Calculated properties

* KLaCo4P4 (P4/mmm): PBEsol density 5.51 g/cm³, DOS(E_F) 0.68 per eV per atom
* TlAuS2 (Pnnm): r2SCAN density 7.28 g/cm³, formation energy ΔE_cp relative to the most competing phases 28 meV/atom, energy of cohesion 3.09 eV/atom
* ScTaO4 (P21): r2SCAN density 7.38 g/cm³, formation energy ΔE_cp relative to the most competing phases 31 meV/atom, energy of cohesion 7.34 eV/atom
* CsPt2O3 (R-3m): r²SCAN+rVV10 density 8.73 g/cm³, formation energy ΔE_cp relative to the most competing phases 42 meV/atom, energy of cohesion 4.46 eV/atom
* CsLiTe2 (I4/mcm): r2SCAN density 4.10 g/cm³, formation energy ΔE_cp relative to the most competing phases 80 meV/atom, energy of cohesion 2.64 eV/atom
* zinc-blende CdTe: r2SCAN density 5.66 g/cm³, formation energy ΔE_cp relative to the most competing phases -336 meV/atom, energy of cohesion 2.24 eV/atom; vs expt.: density 6 g/cm³ (300 K), cohesive energy 2.2 eV per atom
* La2GeBr2 (R-3m): r²SCAN+D4 density 4.98 g/cm³, formation energy ΔE_cp relative to the most competing phases -10 meV/atom
* Sr2EuWO6 (P21/c): r2SCAN density 6.94 g/cm³, formation energy ΔE_cp relative to the most competing phases -6 meV/atom, energy of cohesion 6.08 eV/atom, DOS(E_F) 0.15 per eV per atom
* tetragonal EuVO4 (I41/amd): r²SCAN+rVV10 density 5.36 g/cm³, formation energy ΔE_cp relative to the most competing phases 5 meV/atom, energy of cohesion 6.15 eV/atom
* Th3ScSn3Bi (R3m): r2SCAN density 8.56 g/cm³, formation energy ΔE_cp relative to the most competing phases 64 meV/atom, energy of cohesion 4.90 eV/atom, DOS(E_F) 0.25 per eV per atom
* W7Ta (Pm-3): PBEsol density 18.83 g/cm³, nearest-neighbor distance averaged over all atoms 2.599 angstrom, a 5.058 angstrom, mean bond length between the Ta site and its 12 nearest neighbours 2.829 angstrom
* Fe6NiGa (Fm-3m): r2SCAN density 8.09 g/cm³, formation energy ΔE_cp relative to the most competing phases 72 meV/atom, energy of cohesion 4.47 eV/atom, DOS(E_F) 0.68 per eV per atom
* Sr2(SO4)F2 (C2): r2SCAN density 3.86 g/cm³, formation energy ΔE_cp relative to the most competing phases 68 meV/atom, energy of cohesion 5.15 eV/atom
* TlIO3 (R3m): r²SCAN+rVV10 density 7.08 g/cm³, formation energy ΔE_cp relative to the most competing phases -3 meV/atom, energy of cohesion 3.08 eV/atom; vs expt.: density 6.8 g/cm³ (trigonal)
* Cs3Rb2(SCN)5 (P1): r2SCAN density 2.72 g/cm³, formation energy ΔE_cp relative to the most competing phases 41 meV/atom, energy of cohesion 4.54 eV/atom
* Ta4CoRu2Os (I4/mmm): r2SCAN density 15.67 g/cm³, energy of cohesion 7.47 eV/atom, DOS(E_F) 0.68 per eV per atom
* MgRh4Al3 (P4/mmm): r2SCAN density 7.93 g/cm³, DOS(E_F) 0.18 per eV per atom
* CaAgAl (Pnma): r2SCAN density 4.38 g/cm³, formation energy ΔE_cp relative to the most competing phases 2 meV/atom, energy of cohesion 3.19 eV/atom, DOS(E_F) 0.32 per eV per atom
* Rb2BiH (Cmcm): r2SCAN density 3.56 g/cm³, formation energy ΔE_cp relative to the most competing phases 13 meV/atom
* Pt5RhO8 (P-4m2): PBEsol density 11.66 g/cm³, DOS(E_F) 0.71 per eV per atom
* KBaCaPt (P3m1): r2SCAN density 3.67 g/cm³, energy of cohesion 3.16 eV/atom, DOS(E_F) 0.46 per eV per atom
* Be2N (Fm-3m): PBE density 2.47 g/cm³, formation energy ΔE_cp relative to the most competing phases 1061 meV/atom, energy of cohesion 4.07 eV/atom, DOS(E_F) 0.27 per eV per atom
* Sr2Hg2FeO5 (R-3m): r²SCAN+U density 6.51 g/cm³, formation energy ΔE_cp relative to the most competing phases 71 meV/atom
* CsNO2 (Amm2): r²SCAN+rVV10 density 3.72 g/cm³, formation energy ΔE_cp relative to the most competing phases 20 meV/atom, energy of cohesion 3.85 eV/atom; vs expt.: CsNO2 (cubic, Pm-3m): density 3.5 g/cm³
* KSrFe2O3F3 (Pmma): r²SCAN+U density 4.51 g/cm³, formation energy ΔE_cp relative to the most competing phases 79 meV/atom
* LaOF (P-62m): r2SCAN density 6.60 g/cm³, formation energy ΔE_cp relative to the most competing phases 130 meV/atom, energy of cohesion 6.58 eV/atom; vs expt.: LaOF (CaF2 type, Fm-3m): density 6 g/cm³ (X-ray density from lattice constants, X-ray diffraction)
* NaAl2Si2 (P-3m1): r2SCAN density 2.07 g/cm³, formation energy ΔE_cp relative to the most competing phases 108 meV/atom, energy of cohesion 3.51 eV/atom, DOS(E_F) 0.37 per eV per atom
* Mn4F13 (P1): r²SCAN+rVV10 density 3.90 g/cm³, energy of cohesion 4.26 eV/atom
* Hg3In2Te5Br2 (Amm2): r²SCAN+rVV10 density 6.52 g/cm³, energy of cohesion 2.33 eV/atom
* YZrPd2 (Fm-3m): PBE density 8.07 g/cm³, formation energy ΔE_cp relative to the most competing phases 102 meV/atom, energy of cohesion 5.13 eV/atom, DOS(E_F) 0.88 per eV per atom
* Al3BC (P63/mmc): r²SCAN+rVV10 density 2.86 g/cm³, energy of cohesion 5.24 eV/atom
* NaGeP (P63mc): r²SCAN+rVV10 density 3.29 g/cm³, formation energy ΔE_cp relative to the most competing phases -13 meV/atom, energy of cohesion 3.27 eV/atom